Calculated properties

MgTaNi2 (P4/mmm, #123) by r²SCAN -> resistivity times mean free path along worst axis 15.1 ×10⁻¹⁶ Ω m²
Ti4CoPd3 (P4/mmm) by r²SCAN -> resistivity times mean free path along worst axis 19.5 ×10⁻¹⁶ Ω m², spin polarisation of current 18 %
LaRh4Se8 (R-3m) by r²SCAN -> resistivity times mean free path along worst axis 67.3 ×10⁻¹⁶ Ω m²
FeRuIr2 (P4/mmm, #123) by r²SCAN -> resistivity times mean free path along worst axis 21.1 ×10⁻¹⁶ Ω m²